Simulation summary

| Formula | Symmetry | System | Theory | Remark | Result |
|---|---|---|---|---|---|
| NiCoSrAs2 | I-4m2 | - | r2SCAN meta-GGA | - | Re ε_r at 633 nm wavelength -2.8; optical dielectric constant (imaginary part, 633 nm) 9.7 |
| EuK2SiSe5 | P21/c | - | r2SCAN+rVV10 | - | stiffness coefficient c46 -1.5 GPa |
| orthorhombic zinc germanium nitride | - | - | r2SCAN meta-GGA | - | barrier height for polarisation switching, upper bound 303 meV atom⁻¹; upper limit on the intrinsic ferroelectric switching field E_sw 53.6 MV/cm; energy of the nonpolar reference structure relative to the polar phase 303 meV atom⁻¹ |
| Cd3Au2 | R-3m | - | HSE06 hybrid DFT | - | E_form -0.09 eV per atom |
| Mn2Ag3Ba4O4S4 | Ibam | - | r2SCAN meta-GGA | - | crystal density 5.93 g/cc; formation energy with respect to competing phases 91 meV atom⁻¹; cohesive energy E_c 4.55 eV per atom; density of states at the Fermi level 0.04 per eV per atom |
| SrAgGa2Si | Imm2 | - | r2SCAN meta-GGA | - | Re ε_r at 633 nm wavelength 7.2; optical dielectric constant (imaginary part, 633 nm) 19 |
| Mo4AlTe4Se4 | F-43m | - | r2SCAN meta-GGA | - | energy above the convex hull 6 meV atom⁻¹; cohesive energy E_c 4.05 eV per atom; crystal density 6.60 g/cc; formation energy with SOC -0.554 eV per atom |
| MoN (molybdenum mononitride) | Pnma | - | r2SCAN meta-GGA | has imaginary modes; without LO-TO splitting | top zone-centre optical mode 648 cm-1 |
| MnSrF6 | P312 | - | DFT (PBEsol) | doubtful: the differences between the cells may be largely numerical noise or rounding | element-resolved orbital moment for the most magnetic element -0.024 Bohr magnetons |
| WNbSe2Te2 | P3m1 | - | rVV10 | without LO-TO splitting | top zone-centre optical mode 273 cm-1 |
| Nowotny–Juza lithium zinc phosphide | - | - | r2SCAN meta-GGA | - | Fröhlich coupling constant α for electrons 0.446; polaron binding energy for electrons 20 meV; polaron effective mass m*_p (electron) 0.35 m₀; dimensionless Fröhlich hole–phonon coupling constant 0.510; polaron binding energy E_p (holes) 23 meV; effective mass of the hole polaron 0.45 m₀ |
| Sn3TiS4Te4 | C2 | -1.5% biaxial strain in the (100) plane | PET-MAD-S 1.6 (machine-learned potential) | - | strain-induced change in total energy 1.725 meV atom⁻¹; mean biaxial stress (tension positive) -0.672 GPa |
| ZrZn6O8 | Fm-3m | - | DFT (PBEsol) | - | V/N 10.7 Å3/atom |
| C14H10BrN3 | Cc | - | r2SCAN+rVV10 | - | number of 2p electrons per carbon atom in filled states 2.7; carbon 2p band centre (filled states only, valence band top at zero) -5.55 eV; number of 1s electrons per hydrogen atom in filled states 0.7; hydrogen 1s band centre (filled states only, valence band top at zero) -6.76 eV; number of 2p electrons per nitrogen atom in filled states 3.4; nitrogen 2p band centre (filled states only, valence band top at zero) -5.06 eV |
| InGa2Al3As6 | P3m1 | - | r2SCAN meta-GGA | - | C33 156.6 GPa; C44 33.60 GPa; ν_H 0.256; hardness (Vickers, empirical estimate) 6.246 GPa; longitudinal sound velocity v_l (polycrystalline) 5.252 km s⁻¹; speed of sound (shear waves, polycrystal) 3.006 km s⁻¹ |
| SmCrB4 | Pbam | - | r2SCAN meta-GGA | - | E_form -0.64 eV per atom |
| C14H15NO2 | P-1 | - | r2SCAN+rVV10 | - | bulk/shear modulus ratio 2.57; longitudinal sound velocity v_L 3.71 km s⁻¹; shear sound velocity 1.88 km s⁻¹; average sound velocity 2.10 km s⁻¹; Debye characteristic temperature 308 K; lower limit of lattice thermal conductivity 1.0 W/mK |
| PdCaF6 | R-3 | - | r2SCAN meta-GGA | without LO-TO splitting | top zone-centre optical mode 593 cm-1 |
| ZnCuGe2O6 | C2/c | - | r2SCAN meta-GGA | - | hole effective mass along the b axis 3.0 m₀; m_h* along a 6.0 m₀ |
| HgMgS2 | P3m1 | n-type carriers | HSE06+SOC | - | Seebeck coefficient at 300 K and a carrier concentration of 1e+18 cm⁻³ -269 uV/K; Seebeck coefficient at 300 K and a carrier concentration of 1e+19 cm⁻³ -104 uV/K; Seebeck coefficient at 300 K and a carrier concentration of 1e+20 cm⁻³ -27 uV/K |
| AuIr2Ca8 | Cm | - | r2SCAN meta-GGA | - | E_form -0.36 eV per atom |
| PrLaO2Te | I4mm | - | r2SCAN meta-GGA | 4f levels left out | calculated smallest valence-to-conduction band separation at the same k-point 2.62 eV; bandgap calculated with spin–orbit coupling (SOC) 2.08 eV; calculated spin-orbit-corrected direct band-gap energy 2.36 eV |
| InFeSc4 | C2/c | - | r2SCAN meta-GGA | - | plasma frequency ω_p 1.94 eV; Fermi velocity v_F (rms) 1.94 ×10⁵ m/s; ρ·λ 28.0 ×10⁻¹⁶ Ω m²; lowest free-carrier plasma energy 1.79 eV; largest principal plasma frequency 2.15 eV; figure of merit ρλ along the optimal transport axis 22.6 ×10⁻¹⁶ Ω m² |
| amorphous Mo52Ta26Ti22 | - | - | r2SCAN meta-GGA | a learned potential made the glass; some cells are partly ordered; not converged | absolute Seebeck coefficient at 300 K 2.1 uV/K |